First-principles data

We ran DFT-r2SCAN on BaMnRhO6 (P312) (at 300 K) and found that its intragranular κ_lat along the a axis (grain size 100 nm) is 5.4 W/m-K, its phonon thermal conductivity in the b direction inside one 100 nm grain is 5.4 W/m-K and its grain-interior phonon thermal conductivity parallel to c at 100 nm grain size is 2.2 W/m-K.
When monoclinic GaCdSbO₅ (C2/c, No. 15) is calculated with r2SCAN + SOC, the magnitude of the valence-band spin splitting is 0.00 meV, the linear spin-splitting coefficient for holes is 0.00 eV Å, the SOC-induced conduction-band spin splitting is 0.00 meV and the k-linear conduction-band spin-splitting coefficient is 0.00 eV Å.
We ran HSE06 + SOC on electrons in tetragonal Ag₂BaO₄ (I4₁/a, No. 88) (remark: The electrons are so heavy that they may hop rather than move in bands, which the calculation assumes) and found that its peak τ-scaled power factor σS²/τ at 300 K is 9.4 ×10¹⁰ W/(m K² s), its peak τ-scaled power factor σS²/τ at 600 K is 13 ×10¹⁰ W/(m K² s) and its peak τ-scaled power factor σS²/τ at 900 K is 16 ×10¹⁰ W/(m K² s).
We ran r2SCAN+D3(BJ) on tetragonal Ag₄SeF₂ (I4/mmm, No. 139) (remark: doubtful: it includes the strain energy of another functional's geometry) and found that its formation energy from the elements is -0.56 eV atom⁻¹.
We ran DFT-HSE06 on orthorhombic ordered Ga₀.₂₅Al₀.₇₅P₀.₅As₀.₅ (Amm2, No. 38) and found that its incompressibility is 82 GPa.
When monoclinic CuCa₂F₈ (C2/m, No. 12) is calculated with DFT-r2SCAN, the magnetic moment per atom is 0.09 μB per atom.
We ran r2SCAN+rVV10 on CsBa2YBr8 (P2/m) and found that its electric field gradient (EFG) V_zz at cesium nuclei is -3.89 ×10²¹ V/m², its asymmetry parameter of the electric field gradient at Cs is 0.90, its Cs NQCC (absolute value) is 0.323 MHz, its maximum cesium nuclear quadrupole resonance (NQR) frequency is 0.063 MHz, its electric field gradient (EFG) V_zz at barium nuclei is -7.03 ×10²¹ V/m² and its asymmetry parameter of the electric field gradient at Ba is 0.42.
When CaRh4Ge2 (P42/mnm) is calculated with DFT-r2SCAN, the shear modulus is 61.0 GPa, the E is 163 GPa, the Poisson's ratio ν is 0.34, the ρ_calc is 8.72 g/cm3, the bulk modulus B is 165 GPa and the universal anisotropy factor A_U is 1.1.
When monoclinic Bi₃La₆SbTe₂ (C2/m, No. 12) is calculated with r2SCAN+rVV10, the 5d-projected local density of states at the Fermi level per eV per lanthanum atom is 0.56, the 4f-projected local density of states at the Fermi level per eV per lanthanum atom is 0.094, the 6s-projected local density of states at the Fermi level per eV per bismuth atom is 0.002, the 6p-projected local density of states at the Fermi level per eV per bismuth atom is 0.084, the 5s-projected local density of states at the Fermi level per eV per antimony atom is 0.002 and the 5p-projected local density of states at the Fermi level per eV per antimony atom is 0.073.
We ran r2SCAN+rVV10 on monoclinic GaC₄N₂H₄Cl₃ (C2/c, No. 15) and found that its average frequency weighted by the Ga partial VDOS is 193 cm-1, its average frequency weighted by the C partial VDOS is 860 cm-1, its average frequency weighted by the N partial VDOS is 747 cm-1, its average frequency weighted by the H partial VDOS is 1683 cm-1 and its average frequency weighted by the Cl partial VDOS is 171 cm-1.
When RaRhCuH6 (P63/m) is calculated with DFT-r2SCAN, the ρ_calc is 6.37 g/cm3, the energy above the lowest-energy combination of other phases is -5 meV/atom and the cohesion energy is 3.12 eV atom⁻¹.
When tetragonal Al₂Ir₂Mn₃Ti (P4̄m2, No. 115) is calculated with r2SCAN + SOC, the μ_orb of Ir (spins ∥ a) is 0.019 μB.
When Ba3SrRu2O9 (C2/c) is calculated with DFT-r2SCAN, the elastic tensor component C44 is 20.8 GPa, the elastic tensor component C55 is 40.2 GPa, the elastic tensor component C66 is 40.3 GPa, the elastic tensor component C15 is 14.4 GPa, the elastic tensor component C25 is 4.1 GPa and the elastic tensor component C35 is -12.2 GPa.
When orthorhombic IrNiLa (Imma, No. 74) is calculated with DFT-r2SCAN, the electric field gradient (EFG) V_zz at nickel nuclei is -2.64 ×10²¹ V/m² and the asymmetry parameter of the electric field gradient at Ni is 0.56.
We ran r2SCAN+rVV10 on As–Sb–Te–Se glass (12 at.% As, 31 at.% Sb, 5 at.% Te and 52 at.% Se) (remark: a learned potential made the glass; this method failed its lab check; its conductivities tend to be low) and found that its diffuson thermal conductivity (Allen-Feldman) at 300 K is 0.163 W/m-K and its coefficient of thermal diffusivity at 300 K is 0.125 mm²/s.
When hexagonal NiAgSe₂ (P6₃/mmc, No. 194) is calculated with r2SCAN + SOC, the nickel orbital moment m_orb for S ∥ c is 0.043 μB and the μ_orb of Ni (spins ∥ a) is 0.047 μB.
When hexagonal Al₃RhNi₂Zr₃ (P6̄2m, No. 189) is calculated with DFT-r2SCAN, the Ni NQCC (absolute value) is 23.1 MHz, the maximum nickel nuclear quadrupole resonance (NQR) frequency is 11.6 MHz, the electric field gradient (EFG) V_zz at rhodium nuclei is 6.08 ×10²¹ V/m², the asymmetry parameter of the electric field gradient at Rh is 0.00, the electric field gradient (EFG) V_zz at aluminum nuclei is -0.18 ×10²¹ V/m² and the asymmetry parameter of the electric field gradient at Al is 0.97.
When rhombohedral TiSc₃Tl₃Se₈ (R3̄m, No. 166) is calculated with r2SCAN+rVV10, the electric field gradient (EFG) V_zz at thallium nuclei is -9.69 ×10²¹ V/m², the asymmetry parameter of the electric field gradient at Tl is 0.07, the electric field gradient (EFG) V_zz at scandium nuclei is -0.58 ×10²¹ V/m², the asymmetry parameter of the electric field gradient at Sc is 0.08, the Sc NQCC (absolute value) is 3.09 MHz and the maximum scandium nuclear quadrupole resonance (NQR) frequency is 0.661 MHz.
We ran DFT-HSE06 on tetragonal AlBeCdAgS₄ (I4̄, No. 82) and found that its calculated band gap E_g is 3.16 eV.
We ran DFT-r2SCAN on rhombohedral thallium chlorate (R3m, No. 160) and found that its mean Tl Bader volume is 29.2 Å^3, its mean Cl Bader volume is 10.8 Å^3 and its mean O Bader volume is 15.2 Å^3.
When monoclinic HgCs₂OH (P2₁/m, No. 11) is calculated with DFT-HSE06, the calculated E_gap with SO coupling is 0.00 eV.
We ran r2SCAN+DMFT at 600 K with a fixed double counting on orthorhombic AlCo₃Fe₂ (Cmmm, No. 65) and found that its spectral weight on magnetic ions normalised to the total at the poorer edge of the DMFT energy gap, assigned 0 if there is no gap or a broad band sets it is 0.00 % and its DMFT average long-lived local moment per Fe atom is 2.42 μB.
When CaMnSe2 (P-3m1) is calculated with DFT-HSE06, the calculated band gap E_g is 2.62 eV.
We ran DFT-PBEsol on orthorhombic PtFeMn (Imm2, No. 44) (remark: not the ground state; doubtful: the cells may be in different spin or electronic states, so their differences needn't come from the stated change; without LO-TO splitting) and found that its highest phonon wavenumber at q = 0 (without LO–TO splitting) is 273 cm-1.